r2SCAN+rVV10 gives Si4O7(OH)2 [C2/c] a volume of the conventional unit cell of 1417 Å³, a number of formula units Z of 8 and a volume per atom of 11.81 Å³.
SevenNet-0 (machine-learned potential) predicts that HfPtNi₂Al₄ [R3m] has a volume of the conventional unit cell (hexagonal axes) of 352.4 Å³, a number of atoms in the cell of 24 and a volume per atom of 14.68 Å³.
r2SCAN+rVV10 predicts that YHfO₂N [R3m] has a volume of the conventional unit cell (hexagonal axes, 15 atoms) of 206.8 Å³.
PBE predicts that monoclinic TaNi₃ has a volume of the conventional unit cell (16 atoms) of 198.1 Å³.
PBEsol predicts that RuCuAl₂ [Cmme] has a volume of the conventional unit cell of 211.0 Å³ and a number of atoms in the cell of 16.
PET-OMat-S (machine-learned potential) gives molybdenum diphosphide [P2₁] a volume of the conventional unit cell (6 atoms) of 88.66 Å³.
rVV10 gives CaMnCl4 [P2/m] a volume of the conventional unit cell of 150.0 Å³ and a number of atoms in the cell of 6.
LDA+U gives AgSbTi₂O₆ [R3] (remark: doubtful: it relaxed to a cell whose proportions differ from the given one's by over 8%) a volume of the conventional unit cell (hexagonal axes) of 371.1 Å³ and a number of formula units Z of 3.
PBE+U gives Ba₂CoGaF₉ [P2₁] a volume of the conventional unit cell of 394.4 Å³, a number of atoms in the cell of 26 and a volume per atom of 15.17 Å³.
r²SCAN gives HgSe [P3221] a volume of the conventional unit cell of 167.1 Å³ and a number of atoms in the cell of 6.
rVV10 gives MnNi2S6 [C2/m] a volume of the conventional unit cell (Z = 2) of 320.3 Å³.
PET-MAD-S 1.6 (machine-learned potential) predicts that ZrIr₂Si [Cmcm] has a volume of the conventional unit cell of 247.6 Å³ and a number of formula units Z of 4.